compound; system; method; remark; result; experiment
Tm/GaSb(110) Schottky contact; -; r2SCAN with HSE06 band edges; "this method failed a lab check: a barrier's change between two contacts on one III–V crystal; this method failed a lab check: a barrier's change between two nitrides or other such compounds on Si or Ge; 4f levels left out"; "electron barrier 0.203 eV; hole barrier 0.335 eV"; -
Fm-3m Au(111) on R-3m KLaO2(0001); -; r2SCAN+rVV10 with HSE06 band edges; this method failed a lab check: a barrier's change between two metals on one substrate; "electron barrier 4.43 eV; hole barrier 0.703 eV"; -
Pm-3m FeRh(110) on P63/mmc MoSe2(0001); -; r2SCAN+rVV10 with HSE06 band edges; this method failed a lab check: a barrier's change between two metals on one substrate; "electron barrier 0.622 eV; hole barrier 0.779 eV"; -
Cd(0001) coating on LaScO3(001) (orthorhombic perovskite type); -; r2SCAN+rVV10 with HSE06 band edges; -; electron barrier 2.33 eV; -
cubic Ag(111)/rhombohedral Al2O3(01-12); -; r2SCAN+rVV10 with HSE06 band edges; this method failed a lab check: a barrier's change between two metals on one substrate; "electron barrier 3.91 eV; hole barrier 4.28 eV"; Ag on Al2O3: Schottky barrier for electrons 2.71 eV (film, 77 K, 2.5 nm thermally grown AlOx tunnel barrier, Fowler-Nordheim tunnelling onset)
cubic Al(111)/trigonal ZrS2(0001); -; r2SCAN+rVV10 with HSE06 band edges; this method failed a lab check: a barrier's change between two metals on one substrate; "electron barrier 0.232 eV; hole barrier 1.44 eV"; -
Ti5Sn3/InAlAs2(001) Schottky contact; -; r2SCAN with HSE06 band edges; this method failed its lab check; "electron barrier 0.43 eV; hole barrier 0.93 eV"; -
Os(0001) coating on Ga2O3(100) (β-gallia structure); -; r2SCAN+rVV10 with HSE06 band edges; -; electron barrier 0.33 eV; -
Y2O3/InGaAs2 interface; -; r2SCAN with hybrid band edges; "a learned potential made the glass; this method failed its lab check"; "electron barrier 2.441 eV; hole barrier 2.502 eV"; -
ML WSi2N4/Cr(110) interface; -; r2SCAN+rVV10 with HSE06 band edges; this method failed a lab check: a barrier's change between two contacts, against spectra; "electron barrier 0.448 eV; hole barrier 2.246 eV"; -
ZrNi3 on AlGaSb2(001); -; r2SCAN with HSE06 band edges; this method failed its lab check; "electron barrier 0.36 eV; hole barrier 0.49 eV"; -
rhombohedral Pt2Te3(0001)/orthorhombic BaGeO3(001); -; r2SCAN+rVV10 with HSE06 band edges; this method failed a lab check: a barrier's change between two metals on one substrate; "electron barrier 2.92 eV; hole barrier 2.58 eV"; -
Sb(0001) on LaGaO3(100) (orthorhombic perovskite structure); -; r2SCAN+rVV10 with HSE06 band edges; -; electron barrier 2.42 eV; -
I4/mmm In(001) on P-31m CaSb2O6(10-12); -; r2SCAN+rVV10 with HSE06 band edges; this method failed a lab check: a barrier's change between two metals on one substrate; "electron barrier 0.50 eV; hole barrier 4.31 eV"; -
hexagonal NiAs(10-10)/cubic La2Zr2O7(110); -; r2SCAN+rVV10 with HSE06 band edges; this method failed a lab check: a barrier's change between two metals on one substrate; "electron barrier 2.44 eV; hole barrier 3.11 eV"; -
Fm-3m Cu(111) on Pbcm CaNb2O4(011); -; r2SCAN+rVV10 with HSE06 band edges; this method failed a lab check: a barrier's change between two metals on one substrate; "electron barrier 1.75 eV; hole barrier 0.343 eV"; -
ML MoSSe (Se side down)/In(001) interface; -; r2SCAN+rVV10 with HSE06 band edges; this method failed a lab check: a barrier's change between two contacts, against spectra; "electron barrier 0.664 eV; hole barrier 1.283 eV"; -
Sn_Si at the NiSi2(001)/Si(001) interface; 1.69·10¹⁴ at./cm²; HSE06; "an idealized interface; the same calculation in r2SCAN failed its lab check"; "electron barrier 0.30 eV; hole barrier 0.85 eV"; -
cubic ScS(100)/cubic GaSb(110); -; r2SCAN+rVV10 with HSE06 band edges; this method failed a lab check: a barrier's change between two metals on one substrate; "electron barrier 0.821 eV; hole barrier -0.207 eV"; -
HfN/GaAs(001) Schottky contact; -; r2SCAN with HSE06 band edges; "this method failed a lab check: a barrier's change between two contacts on one III–V crystal; this method failed a lab check: a barrier's change between two nitrides or other such compounds on Si or Ge"; "electron barrier 0.95 eV; hole barrier 0.28 eV"; -
V3Ir/ZnO(0001) Schottky contact; -; r2SCAN with HSE06 band edges; this method failed its lab check; "electron barrier -0.33 eV; hole barrier 2.83 eV"; -
hexagonal NiSb(10-10)/orthorhombic NdBO3(100); -; r2SCAN+rVV10 with HSE06 band edges; "this method failed a lab check: a barrier's change between two metals on one substrate; 4f levels left out"; "electron barrier 2.75 eV; hole barrier 3.67 eV"; -
CuTe/AlN(000-1) Schottky contact; -; r2SCAN with HSE06 band edges; this method failed its lab check; "electron barrier 3.43 eV; hole barrier 2.18 eV"; -
Pt2Ge/Ga2AsSb(110) Schottky contact; -; r2SCAN with HSE06 band edges; "this method failed a lab check: a barrier's change between two contacts on one III–V crystal; this method failed a lab check: a barrier's change between two nitrides or other such compounds on Si or Ge"; "electron barrier 0.195 eV; hole barrier 0.217 eV"; -